DFT results

At the DFT (r2SCAN) level, tetragonal As2InO8Sc (I-4m2) (T = 300 K) shows an ω at 50% κ_ph accumulation (100 nm grains) of 94 cm⁻¹ and an ω at 90% κ_ph accumulation (100 nm grains) of 239 cm⁻¹.
According to DFT (r2SCAN), Hf2Ni2Rh4B (I4/mmm) has a magnitude of the Ni quadrupole coupling constant of 3.02 MHz, a highest NQR transition frequency for Ni of 1.51 MHz, an EFG tensor eigenvalue V_zz for Rh of -4.94 ×10²¹ V/m², a (V_xx − V_yy)/V_zz at the Rh site of 0.61, an EFG tensor eigenvalue V_zz for B of 0.21 ×10²¹ V/m² and a (V_xx − V_yy)/V_zz at the B site of 0.00.
At the r2SCAN+DMFT at 600 K, paramagnetic level, SrNbO3 (Pnma) shows a ratio of the DMFT effective mass to the band mass of 1.27, a DMFT-calculated electronic heat capacity coefficient per f.u. of 5.1 mJ/(mol K²), a maximum DMFT instantaneous local moment √⟨m_z²⟩ of 1.48 μB, a maximum single-axis long-lived local moment of the paramagnetic phase from DMFT of 0.20 μB and a DMFT spectral gap in the paramagnetic state of 0.0 eV.
At the DFT (r2SCAN) level, orthorhombic Ta4NbRu intermetallic (Cmmm) shows a L* of 82, an a* value of -1, a CIE b* of -1 and a chroma C* of 1.
According to DFT (r2SCAN), Ti9Ga2Al (P4/mmm) (remark: metallic, and in good metals electrons carry most of the heat) has a K/μ of 1.67, a longitudinal sound velocity of 6.30 km s⁻¹, a v_t of 3.64 km s⁻¹, an average acoustic velocity of 4.04 km s⁻¹, a Θ_D of 474 K and a κ_L,min of 1.2 W/(m K).
At the DFT (r2SCAN) level, orthorhombic Ca2Pd2Mg intermetallic (Immm) shows a formation energy from the elements of -0.7 eV atom⁻¹.
At the r2SCAN+rVV10 with HSE06 band edges level, a F dopant on a Se site (F(Se)) in monoclinic GeSe3Si (C2/m) (Wyckoff position 4i (0.31, 0, 0.12), at the chemical potential limit that most favours the defect) shows a defect formation energy at the valence band maximum (q = +1) of 0.39 eV, a defect formation energy at the valence band maximum (q = 0) of 1.09 eV and a defect formation energy at the valence band maximum (q = -1) of 1.80 eV.
According to DFT (r2SCAN), an isolated Si impurity in oP10-B4Cr (remark: it replaces B; with a chemical potential of -0.15 eV for the replaced atom) has a heat of solution with respect to the pure elemental solute of 1.59 eV.